At the r2SCAN level, AuAlSn [P4/nmm] shows an Au 5d orbital occupancy per atom of 9.5, a mean energy of the filled gold 5d states measured from the Fermi level of -5.94 eV, an Al 3p orbital occupancy per atom of 2.2, a mean energy of the filled aluminum 3p states measured from the Fermi level of -4.97 eV, a Sn 5s orbital occupancy per atom of 1.7 and a mean energy of the filled tin 5s states measured from the Fermi level of -6.71 eV.